DFT results

When Sc4Cu3AuGa4 [Pm, #6] is calculated with DFT (PBEsol), the volume of the conventional unit cell (12 atoms) is 197.6 Å³ and the volume per atom is 16.47 Å³.
We ran r2SCAN+rVV10 on Fe2P-type dimanganese phosphide and found that its volume of the conventional unit cell (Z = 3) is 110.3 Å³.
When orthorhombic yttrium tungstate is calculated with DFT (r2SCAN), the volume of the conventional unit cell (Z = 4) is 1434 Å³.
We ran DFT (PBEsol) on Ca2RuZn3 [R-3m, #166] and found that its volume of the conventional unit cell (hexagonal axes, Z = 3) is 326.2 Å³.